First-principles data

We ran r2SCAN+rVV10 on HgFeCl$_{14}$ (No. 5) and found that its net magnetic moment is 0.00 μB/atom. We ran r2SCAN + spin-orbit coupling on electron transport in stibioclaudetite (SbAsO$_3$) (No. 14) and found that its Seebeck coefficient at 300 K (doping 1e+18 per cm³) is -565 μV/K, its Seebeck coefficient at 300 K (doping 1e+19 per cm³) is -368 μV/K, its Seebeck coefficient at 300 K (doping 1e+20 per cm³) is -184 μV/K and its Seebeck coefficient at 300 K (doping 1e+21 per cm³) is -55 μV/K. When Sm$_3$Ru (No. 62) is calculated with r2SCAN (remark: metallic, and in good metals electrons carry most of the heat), the bulk over shear modulus is 2.63, the longitudinal sound speed is 3.16 km/s, the transverse sound speed is 1.59 km/s, the mean sound speed is 1.78 km/s, the Debye temperature is 174 K and the minimum lattice thermal conductivity is 0.38 W/(m K). When CsK$_3$ZnBi$_2$ (No. 194) is calculated with r2SCAN+rVV10 shifted to the HSE06 gap, the refractive index at 589 nm (across c) is 2.84 and the refractive index at 589 nm (along c) is 4.19. We ran r2SCAN on Co$_4$Mn$_4$Si$_7$PN$_{16}$ (No. 81) and found that its net magnetic moment is 0.28 μB/atom. When CrP4O12 (P-1) is calculated with r2SCAN+U, the mean phonon frequency (Cr) is 331 cm-1, the mean phonon frequency (P) is 616 cm-1 and the mean phonon frequency (O) is 530 cm-1. We ran r2SCAN+U+rVV10 on FeSb$_2$F$_{12}$ (No. 2) and found that its volume is 13.0 Å³/atom. When ZrInSb (No. 129) is calculated with r2SCAN+rVV10, the plasma frequency is 4.11 eV, the rms Fermi velocity is 6.21 ×10⁵ m/s, the resistivity times mean free path is 18.5 ×10⁻¹⁶ Ω m², the lowest plasma frequency is 3.33 eV, the highest plasma frequency is 4.46 eV and the resistivity times mean free path along best axis is 15.9 ×10⁻¹⁶ Ω m². When Ni substituting for Zn in CaZnIn (P31m) (1 in 9) is calculated with PET-OMat-S (machine-learned potential), the substitution energy is 0.29 eV. When Sr$_2$VMoO$_6$ (No. 10) is calculated with r2SCAN+U, the energy above hull is 18 meV/atom and the density is 5.68 g/cm³. We ran r2SCAN on Ca$_2$BiScO$_6$ (No. 14) and found that its lattice thermal conductivity along a at 300 K by the Boltzmann equation in r2SCAN is 3.93 W/(m K), its lattice thermal conductivity along b at 300 K by the Boltzmann equation in r2SCAN is 3.89 W/(m K), its lattice thermal conductivity along c at 300 K by the Boltzmann equation in r2SCAN is 4.27 W/(m K), its free path beyond which half of the heat is carried at 300 K by the Boltzmann equation in r2SCAN is 42.1 nm, its mean lattice thermal conductivity with one isotope of each element at 300 K by the Boltzmann equation in r2SCAN is 4.14 W/(m K) and its share of the heat-carrying phonons' scattering that is by four-phonon collisions at 300 K by the Boltzmann equation in r2SCAN is 12.3 %. We ran PBEsol on SbRh$_3$ (No. 221) and found that its formation energy is -0.26 eV/atom. We ran r2SCAN on YIr2Al4 (Pnma) and found that its reflectance (450 nm) is 47 %, its reflectance (550 nm) is 57 %, its reflectance (633 nm) is 61 % and its reflectance (650 nm) is 62 %. When RbScW2O8 (P-3m1) is calculated with r2SCAN, the field gradient Vzz (Rb) is -4.41 ×10²¹ V/m², the field gradient's asymmetry (Rb) is 0.00, the quadrupole coupling size (Rb) is 14.2 MHz, the highest NQR line (Rb) is 7.12 MHz, the field gradient Vzz (Sc) is -0.91 ×10²¹ V/m² and the field gradient's asymmetry (Sc) is 0.00. When PaRhSn (No. 216) is calculated with r2SCAN, the formation energy is -0.73 eV/atom. When hexagonal WC (P-6m2) (+2.4% uniaxial strain along [0001], other dimensions held) is calculated with HSE06, the density of states within about 0.2 eV of the Fermi level is 0.076 states/eV per atom, the energy relative to the unstrained cell is 18.66 meV/atom and the uniaxial stress, positive in tension is 23.79 GPa. When KInNbCl6 (P-31c) is calculated with r2SCAN+rVV10, the mean electron effective mass is 5.90 m_e. We ran PBEsol on wolframite-type MgWO$_4$ (No. 13) (biaxially strained by -0.5% in the (001) plane) and found that its energy relative to the unstrained cell is 0.564 meV/atom and its mean in-plane stress, positive in tension is -1.332 GPa. We ran PBEsol on ScIr$_2$Ga (No. 225) (biaxially strained by -1% in the (110) plane) and found that its density of states within about 0.2 eV of the Fermi level is 0.101 states/eV per atom, its energy relative to the unstrained cell is 3.715 meV/atom and its mean in-plane stress, positive in tension is -4.128 GPa. We ran HSE06 with r2SCAN's spin-orbit shift on 1L-MgBr$_2$/1L-In2Se3-down and found that its calculated lower sheet's gap is 1.50 eV and its calculated upper sheet's gap is 5.90 eV. We ran HSEsol on FeGaSn (F-43m) (remark: not the ground state; doubtful) and found that its calculated band gap is 0.00 eV. We ran PBEsol on SrCaInN (No. 63) and found that its formation energy is -0.69 eV/atom. We ran SevenNet-l3i5 (machine-learned potential) on Sc$_3$GaO (No. 47) and found that its lowest optical phonon at the zone centre (negative if imaginary) is 60.53 cm⁻¹. When Ca$_4$SiAs (No. 123) is calculated with r2SCAN, the formation energy is -0.84 eV/atom.